Ba3PtO5 (space group P4/mbm) / r2SCAN / mean Pt spin magnetic moment including the spin polarization it induces: 1.99 μB
Sc3PtGaAl2Ge2 (space group Amm2) / r2SCAN / Re εr at 633 nm wavelength: 11 / ε2 at 633 nm: 21
Ni5Ga (space group Cmmm) / r2SCAN / product of resistivity and electron mean free path along the least favourable axis: 12.3 ×10⁻¹⁶ Ω m² / transport spin polarization Pt: 59 %
beta-Ag2MoO4, mobile holes (h⁺) / HSE06 + SOC / peak relaxation-time-normalized power factor at 300 K: 12 ×10¹⁰ W/(m K² s) / peak relaxation-time-normalized power factor at 600 K: 24 ×10¹⁰ W/(m K² s) / peak relaxation-time-normalized power factor at 900 K: 27 ×10¹⁰ W/(m K² s)
RbMgInCl6 (space group P312) / r2SCAN+rVV10 / volume: 29.4 Å3/atom
Rb3Mg2H7 (space group I4/mmm) / r2SCAN / conduction-band density-of-states effective mass: 1.6 m₀ / Nc at 300 K: 5.2e+19 cm^-3 / splitting between the lowest and second-lowest conduction bands: 0.81 eV / effective mass of a hole (m*h): 1.4 m₀ / density-of-states mass md* for holes: 4.5 m₀ / Nv at 300 K: 2.4e+20 cm^-3
HfZrCTe (space group R3m) / r2SCAN / volume-normalized absorption cross section of a small nanosphere in water (400–700 nm): 13 μm²/μm³ / volume-normalized absorption cross section of a small nanosphere in water (700–1350 nm): 5.6 μm²/μm³
MgCu2Si2 (space group I4/mmm) / r2SCAN / bulk modulus B: 109 GPa
CsYBeF6 (space group P2_1/m) / HSE06 / calculated bandgap energy: 9.82 eV
ordered Mg0.25Zn0.75S (space group P-43m), H in an interstitial position (H_i), in the growth regime where the defect forms most readily / r2SCAN with HSE06 band edges / formation energy (EF = Eg/2): 1.92 eV
ordered Ga0.75Al0.25N (space group Pm), (011)-oriented surface, top layer GaAlN2, then Ga2N2, from the bulk band edges / r2SCAN / surface electron affinity (EA): 3.09 eV
O1-NiO2 (space group P-3m1) / r2SCAN+U + SOC (remark: The undoped crystal's own electrons and holes change the coefficient by 10 μV/K or more up to 10¹⁸ per cm³ at 900 K, and the second set's often at heavier doping and lower temperature too. Those values hang on the gap, and on giving electrons and holes the same relaxation time. HSE06 gives these bands a gap of 2.48 eV) / Seebeck coefficient Sa of the undoped material at 900 K: -416 μV K⁻¹ / thermopower S (undoped, c direction, 900 K): -365 μV K⁻¹
LaRuN2 (space group P3_121), at the lattice parameters of LaFeN2 / PBEsol+DMFT / calculated bandgap energy: 0.00 eV
VMoTe4 (space group Cm) / HSE06 / max abs(m) in V atomic spheres: 1.35 μB / max abs(m) in Mo atomic spheres: 0.57 μB / max abs(m) in Te atomic spheres: 0.10 μB
Y6As2PS3 (space group C2/m) / r2SCAN / ε2 at 3 eV excluding the intraband (Drude) term: 5.4 / ε2 at 5 eV excluding the intraband (Drude) term: 7.4
PbPa2Se6 (space group P-31m) / r2SCAN shifted to the HSE06 gap + SOC / static refractive index n(0): 2.97 / ion-clamped dielectric constant: 8.82 / index of refraction at 589 nm: 3.62 / birefringence in the long-wavelength limit: 0.140 / birefringence at 589 nm: 0.423 / direct absorption edge (α = 1 μm⁻¹): 1.43 eV